Zr incorporated on the In sublattice in Bi2Te3-type In₂Te₃ [R3̄m, rhombohedral] (1-in-14 replacement) was studied in DFT (r2SCAN), where its N(E) within ~0.4 eV of EF equals 0.241 states/eV per atom.

Within HSE12s, Fe₂CoGaC [P2/m, monoclinic] (remark: doubtful: the cell isn't fully relaxed) is found to have a N(E) within ~0.4 eV of EF of 0.217 states/eV per atom, a spin polarization near EF of -46.96 % and a largest single-site spin moment (m_max) of 3.157 μ_B.

Within GFN1-xTB (tight binding), NbS₂ [R3̄m, rhombohedral] is found to have a N(E) within ~0.4 eV of EF of 1.008 states/eV per atom.

PbRuO₃ [Pnma, orthorhombic] was studied in DFT (r2SCAN), where its N(E) within ~0.4 eV of EF equals 0.354 states/eV per atom, its spin polarization near EF equals -65.80 % and its largest single-site spin moment (m_max) equals 1.211 μ_B.

CaLa5S8 [I-4] was studied in DFT (PBEsol), where its N(E) within ~0.4 eV of EF equals 0.522 states/eV per atom, its Hill-averaged shear modulus GH equals 40.10 GPa, its E_VRH equals 102.9 GPa, its elastic constant C11 equals 145.5 GPa, its elastic constant C12 equals 43.34 GPa and its elastic constant C13 equals 48.84 GPa.

Within LAK, Al₂In₄N₃As₃ [Amm2, orthorhombic] is found to have a N(E) within ~0.4 eV of EF of 0.096 states/eV per atom.

Within DFT (r2SCAN), KAg₃Cl₅F [Amm2, orthorhombic] is found to have a N(E) within ~0.4 eV of EF of 0.391 states/eV per atom.

Mg₃MoN₃ [Cmcm, orthorhombic] ((001) biaxial strain, ε = +0.8%) was studied in DFT (PBEsol), where its N(E) within ~0.4 eV of EF equals 0.138 states/eV per atom, its total energy per atom referenced to zero strain equals 1.269 meV atom⁻¹ and its mean in-plane stress (negative in compression) equals 2.289 GPa.

Within DFT (PBEsol), Co₂NiGa [P4/mmm, tetragonal] (all spins aligned parallel) is found to have a N(E) within ~0.4 eV of EF of 1.229 states/eV per atom, a spin polarization near EF of -66.80 % and a largest single-site spin moment (m_max) of 1.358 μ_B.

ordered ZrIn₀.₅Al₀.₅ [I4̄m2, tetragonal] was studied in hybrid DFT (HSE06), where its N(E) within ~0.4 eV of EF equals 0.386 states/eV per atom.

Within DFT (r2SCAN), Hf₃NbPt₄Ge₄ [Pm, monoclinic] is found to have a N(E) within ~0.4 eV of EF of 0.369 states/eV per atom and an energy of mixing ΔE_mix (reference states: HfPtGe and NbPtGe, both in space group Pnma) of 3.191 meV atom⁻¹.

Within HSE06+D3(BJ), Hf₃NbS₈ [P3̄m1, trigonal] is found to have a N(E) within ~0.4 eV of EF of 0.165 states/eV per atom.